Simulation summary

DFT-r2SCAN predicts that Sr5Pt2Ag2 [Cmce] has an average atomic basin volume of strontium from Bader analysis of 21.5 Å3, an average atomic basin volume of platinum from Bader analysis of 38.7 Å3 and an average atomic basin volume of silver from Bader analysis of 45.0 Å3.
DFT-PBEsol predicts that delafossite YCuO2 [R-3m] (+2% biaxial strain in the (11-20) plane) has a strain energy of 9.657 meV atom⁻¹ and a mean in-plane normal stress in the tension-positive convention of 5.062 GPa.
DFT-r2SCAN predicts that YAg2CuF8(011) surface [P-1] (AgF-terminated, with F beneath) has an E_vac − EF of 6.56 eV.
r2SCAN+rVV10 gives C10H10BrNS [P-1] a single-crystal elastic constant C45 of 1.0 GPa, a single-crystal elastic constant C46 of 0.6 GPa and a single-crystal elastic constant C56 of -0.3 GPa.
vdW-DF-C09 predicts that Nb5Te2 [I4/mmm] has a heat of formation of -0.21 eV atom⁻¹.
r2SCAN+rVV10 gives Na4Ac3PuS8 [R-3m] a Pu spin moment magnitude (with SOC) of 4.59 μ_B and a net spin magnetisation including spin-orbit coupling of 4.85 μB per formula unit.
DFT-r2SCAN gives Zn6Ga12Al [R-3] a density of states at the Fermi energy of 0.32 per eV per atom.
DFT-r2SCAN gives Ca3Y3Ni4Al6O24 [R-3c] a cell volume per atom of 10.8 Å3/atom.
LAK predicts that RbAgTl2BrCl3 [Pm] (remark: doubtful: it includes the strain energy of another functional's geometry) has a heat of formation of -1.40 eV atom⁻¹.
DD-RSH-CAM predicts that a Cu_{i} center in α-BeI2 has a (−1/+1) level relative to the valence band maximum of 3.99 eV and a (−1/+1) level's depth below the conduction band minimum of 1.89 eV.
r2SCAN+U gives PuTiF6 [P-1] a CBM effective mass of 9.80 m₀.
revPBE+D3 gives HoFeO3 [Pnma] (remark: in its own antiferromagnetic order; 4f moments left out) a net magnetic moment μ of 0.00 Bohr magnetons per atom. When it is measured, the saturation moment per atom is 0.0082 μB (orthoferrite, in a saturating field, weak ferromagnetic moment of canted antiferromagnet).
DFT-PBEsol gives Ni4Au3In3 [P2/m] a calculated energy gap of 0.00 eV.
r2SCAN+rVV10 gives Cu3InTe4 [P-4m2] a dNN(Cu–Te) of 2.53 Å and a dNN(In–Te) of 2.80 Å.
r2SCAN+rVV10 predicts that MnIn2Zr2Se6 [C2/m] has a valence-band separation Ev1 − Ev2 within the VBM spin channel of 0.56 eV.
r2SCAN, of the electrons alone, at long wavelengths predicts that Li11ZrAs5 [Cm] has a Δn of 0.154 and a refractive index of 2.771.
DFT-r2SCAN predicts that interstitial Na in amorphous Al2SiO5 (mean over sites, Fermi level at the valence band's top, against bcc Na) (remark: the same calculation in HSE06 failed its lab check; a learned potential made the glass) has a defect formation enthalpy in charge state +1 of -4.23 eV and a defect formation enthalpy in charge state 0 of 0.13 eV.
PET-MAD-S 1.6 (machine-learned potential) gives ZnSnF6 [R-3] a heat of formation of -2.70 eV atom⁻¹.
DFT-r2SCAN gives 99Ru Mössbauer spectroscopy of Ru2Pt [I4/mmm] a Ru IS vs. Ru metal of -0.06 mm/s, an eQV_zz(Ru) of -0.02 mm/s, an electric field gradient Vzz at Ru of -0.26 ×10²¹ V/m² and an EFG asymmetry (Ru) of 0.00.
r2SCAN+rVV10 predicts that NaCl-type ThC has a heat of formation of -0.43 eV atom⁻¹. As measured, it has a formation enthalpy of -29.6 kcal/mol (298.15 K, combustion calorimetry).
DFT-r2SCAN predicts that RuIr4Ga5 [P4/mmm] has an interband imaginary permittivity ε″ at 3 eV of 14 and an interband imaginary permittivity ε″ at 5 eV of 7.3.
DFT-r2SCAN predicts that Nb6Cr5Al [Immm] has a Nb 4d PDOS at EF (states/eV/Nb atom) of 0.49, a Cr 3d PDOS at EF (states/eV/Cr atom) of 0.95 and an Al 3p PDOS at EF (states/eV/Al atom) of 0.29.
DFT-HSE06 gives an As_{Ge} center in GeSb4S7 [P21/m] a (−1/+1) level relative to the valence band maximum of 1.48 eV and a (−1/+1) level's depth below the conduction band minimum of 0.15 eV.
DFT-r2SCAN predicts that Na2HgCdF8 [P-1] has a Fermi-level density of states g(EF) in the presence of SOC of 0.22 per eV per atom.
DFT-r2SCAN gives Ti2FePdCu2Al2 [P-4m2] a cell volume per atom of 13.7 Å3/atom.
DD-RSH-CAM predicts that a K_{Ba} center in BaIn2O4 [P21/c] (site 4e at 0.08 0.24 0.44) has a zero-phonon transition energy for electron capture by the q = 0 defect of 2.30 eV, a Franck–Condon shift for electron capture at charge 0 of 1.39 eV, an average phonon energy ⟨ħω⟩ for electron trapping at a defect of charge 0 of 39 meV, a lower limit of the Huang-Rhys parameter for electron capture at q = 0 of 35.5, a classical NMP barrier (e⁻ capture, initial charge state 0) of 0.15 eV and a free-to-bound emission peak (radiative electron capture, initial q = 0) of 0.92 eV.
r2SCAN, corrected for spin-orbit coupling predicts that defect chalcopyrite HgGa2Se4 has a heat of formation of -0.61 eV atom⁻¹.
DFT-r2SCAN predicts that Na3NbO4 [C2/m] (at 300 K) has a cutoff frequency for 50% of the phonon heat transport of 64 cm⁻¹ and a cutoff frequency for 90% of the phonon heat transport of 241 cm⁻¹.
DFT-r2SCAN gives Ga2SbS [C2/m] a DOS near EF (about ±0.4 eV) of 0.351 states/eV per atom and a highest Gamma-point phonon wavenumber of the calculated cell of 190.2 cm⁻¹.
PET-OMat-S (machine-learned potential) predicts that FeSb2 [I4/mcm] has a lowest zone-center optical phonon frequency (negative if imaginary) of 42.52 cm⁻¹.
DFT-PBEsol predicts that Y4AsTe3 [Cmmm] has a cell volume per atom of 27.1 Å3/atom.
r2SCAN+rVV10 gives CsKPdCl6 [P312] a convex hull distance ΔE_hull of 139 meV atom⁻¹, an energy of cohesion of 2.92 eV atom⁻¹ and a theoretical density of 2.63 g/cm³.